## Mn3O(SeO3)3 (C2/m)
r²SCAN+U results
formation energy: -1.45 eV/atom

## C<sub>13</sub>H<sub>12</sub>N<sub>4</sub>O<sub>2</sub> (P-1)
r²SCAN+rVV10 results
theoretical minimum direct band gap: 2.30 eV

## Be<sub>4</sub>Si<sub>3</sub>CN<sub>8</sub> (C2), ε_[001] = -3.6%, uniaxial
AM05 results
⟨ε<sub>∞</sub>⟩: 4.555
n<sub>avg</sub> (long-wavelength limit, mean over directions): 2.134

## D019 Co<sub>3</sub>Pt, isolated Mn impurity
r²SCAN results
remark: it replaces Co
solution enthalpy at the solid solubility limit: 0.98 eV
ΔV on adding the solute: 3.0 Å³ per solute atom
solute magnetic moment: 3.5 μ_B

## Cs<sub>2</sub>LiTlCl<sub>6</sub> (Fm-3m), (001)-plane biaxial strain: +0.5%
PBEsol results
theoretical energy gap: 1.59 eV

## C<sub>10</sub>H<sub>11</sub>BrO<sub>3</sub> (Cc)
r²SCAN+rVV10 results
shear modulus: 5.9 GPa
elastic modulus: 15.4 GPa
Poisson ratio: 0.31
mass density: 1.85 g/cm3
bulk modulus (K): 13.0 GPa
elastic anisotropy index Aᵁ: 0.76

## Cu<sub>2</sub>TlGaSe<sub>4</sub> (I-42m)
LDA results
incompressibility: 68 GPa

## TiTaP<sub>2</sub> (P-3m1)
r²SCAN results
Bader partial charge averaged over Ti sites: 1.48 e
Bader partial charge averaged over Ta sites: 1.48 e
Bader partial charge averaged over P sites: -1.48 e

## Sr2YCu2CoO7 (Ima2)
r²SCAN+U results
shear modulus: 62.9 GPa
elastic modulus: 162 GPa
Poisson ratio: 0.29
mass density: 5.59 g/cm3
bulk modulus (K): 126 GPa
elastic anisotropy index Aᵁ: 0.25

## CsTlTeSe<sub>3</sub> (Cmcm)
r²SCAN+rVV10 results
theoretical minimum direct band gap: 0.20 eV
theoretical band-gap energy (incl. SOC): 0.10 eV

## ScMg<sub>4</sub>Ga<sub>5</sub> (P4/mmm)
r²SCAN results
3d-projected local density of states at the Fermi level per eV per scandium atom: 1.00
4s-projected local density of states at the Fermi level per eV per gallium atom: 0.089
4p-projected local density of states at the Fermi level per eV per gallium atom: 0.36

## amorphous Al2O3, Sb on Al's site, mean over sites
r²SCAN results
remark: the same calculation in HSE06 failed its lab check; a learned potential made the glass
(2+/+) defect level above the top of the valence band: 1.58 eV
(+/0) defect level above the top of the valence band: 0.90 eV
(0/−) defect level above the top of the valence band: 4.05 eV
(2+/0) defect level above the top of the valence band: 1.24 eV

## NbW<sub>2</sub>S<sub>4</sub>Te<sub>2</sub> (Cm)
r²SCAN+D3(BJ) results
wavenumber of the lowest-lying optical phonon at the Brillouin zone centre (negative if imaginary): 79.86 cm^-1

## Sr<sub>4</sub>Fe<sub>4</sub>O<sub>11</sub> (Cmmm), at T = 600 K
r²SCAN+U results
a-axis phonon thermal conductivity κ<sub>ph</sub>: 2.0 W/m·K
lattice thermal conductivity along [010]: 2.0 W/m·K
lattice thermal conductivity along the c axis: 2.1 W/m·K

## CrSn<sub>2</sub>O<sub>6</sub> (P-31m)
r²SCAN+U+rVV10 results
mass density: 6.49 g/cm3
E<sub>hull</sub> (compound itself excluded from the hull): 227 meV atom⁻¹
DOS at E<sub>F</sub>: 0.27 per eV per atom

## VO2 (P-1)
r²SCAN+U results
bulk-to-shear modulus ratio: 2.01
speed of longitudinal sound waves: 7.25 km/s
shear-wave speed c<sub>s</sub>: 3.96 km/s
average sound speed v<sub>avg</sub>: 4.42 km/s
θ<sub>D</sub>: 589 K
minimum lattice thermal conductivity κ<sub>min</sub>: 1.7 W/m·K
measured: VO2 (phase not stated): Debye temperature = 700 K (powder, calorimetric, from heat capacity at 150 K, insulating phase)

## Nb3MoMn8 (P1)
r²SCAN results
shear modulus: 96.0 GPa
elastic modulus: 226 GPa
Poisson ratio: 0.18
mass density: 7.84 g/cm3
bulk modulus (K): 117 GPa
elastic anisotropy index Aᵁ: 0.03

## ThScIr<sub>2</sub> (Fm-3m)
r²SCAN results
mass density: 13.67 g/cm3
cohesion energy: 6.88 eV/atom
DOS at E<sub>F</sub>: 0.511 per eV per atom

## MgPd<sub>5</sub>Ga (P4/mmm)
r²SCAN results
zz component of the Mg electric-field-gradient tensor in its principal axis system: 0.00 ×10²¹ V/m²
zz component of the Ga electric-field-gradient tensor in its principal axis system: -0.47 ×10²¹ V/m²
asymmetry parameter of the electric field gradient at Ga: 0.00
abs(C<sub>Q</sub>) for Ga: 1.93 MHz
Ga NQR frequency ν<sub>NQR</sub> (highest line): 0.963 MHz

## Nb5W3 (R3m)
r²SCAN results
formation energy: -0.04 eV/atom

## osbornite (TiN), (111)-plane biaxial strain: -1.2%
r²SCAN results
ρ(300 K): 15.2 μΩ cm
measured: unstrained TiN (Fm-3m): resistivity = 25 μΩ cm (bulk)

## gamma-Ge<sub>3</sub>N<sub>4</sub> (Fd-3m), V<sub>N</sub> defect
DD-RSH-CAM results
(3+/2+) defect level above the top of the valence band: 1.10 eV
(3+/2+) defect level below the bottom of the conduction band: 2.74 eV
(2+/+) defect level above the top of the valence band: 1.23 eV
(2+/+) defect level below the bottom of the conduction band: 2.61 eV
(+/0) defect level above the top of the valence band: 3.10 eV
(+/0) defect level below the bottom of the conduction band: 0.73 eV

## CrWN<sub>2</sub> (P-3m1)
r²SCAN results
incompressibility: 330 GPa

## Hf<sub>4</sub>Rh<sub>5</sub>Ir (C2/m)
r²SCAN results
C<sub>abs</sub>/V of a small sphere in water (400–700 nm): 12 μm²/μm³
C<sub>abs</sub>/V of a small sphere in water (700–1350 nm): 4.5 μm²/μm³

## BiTaS<sub>4</sub> (I4<sub>1</sub>/a)
MACE-MPA-0 (machine-learned potential) results
wavenumber of the lowest-lying optical phonon at the Brillouin zone centre (negative if imaginary): -44.69 cm^-1

## K<sub>2</sub>InNpCl<sub>6</sub> (C2/m)
r²SCAN+U results
nearest-neighbour bond length d(Np–Cl): 2.75 Å
nearest-neighbour bond length d(In–Cl): 3.10 Å
nearest-neighbour bond length d(K–Cl): 3.13 Å

## RbInS<sub>2</sub> (R-3m)
r²SCAN results
formation energy: -1.10 eV/atom

## Ca<sub>4</sub>GaSb (P4/mmm)
r²SCAN results
stiffness matrix element C<sub>11</sub>: 60.1 GPa
stiffness matrix element C<sub>12</sub>: 23.7 GPa
stiffness matrix element C<sub>13</sub>: 13.6 GPa
stiffness matrix element C<sub>33</sub>: 70.5 GPa
stiffness matrix element C<sub>44</sub>: 18.5 GPa
stiffness matrix element C<sub>66</sub>: 29.3 GPa

## Sr2BiRuO6 (P21/c)
r²SCAN results
rms displacement of Sr along the a axis at 298 K: 0.097 Å
r.m.s. amplitude of vibration of strontium parallel to the b axis at 298 K: 0.093 Å
rms thermal displacement of Sr atoms parallel to c at 298 K: 0.097 Å
rms displacement of Bi along the a axis at 298 K: 0.086 Å
r.m.s. amplitude of vibration of bismuth parallel to the b axis at 298 K: 0.083 Å
rms thermal displacement of Bi atoms parallel to c at 298 K: 0.086 Å

## ZnGeTeO<sub>6</sub> (P312)
HSE06 results
theoretical minimum direct band gap: 4.07 eV

## C<sub>2</sub>H<sub>12</sub>O<sub>4</sub>S (P2<sub>1</sub>/c)
r²SCAN+rVV10 results
S 3p PDOS per atom integrated over occupied states: 2.7
occupied S 3p band centre relative to the VBM: -4.23 eV

## Ba4CeMn3O12 (R-3m)
r²SCAN+U results
√⟨u²⟩ per Cartesian component for Ba at 0 K: 0.038 Å
√⟨u²⟩ per Cartesian component for Ce at 0 K: 0.029 Å
√⟨u²⟩ per Cartesian component for Mn at 0 K: 0.035 Å
√⟨u²⟩ per Cartesian component for O at 0 K: 0.060 Å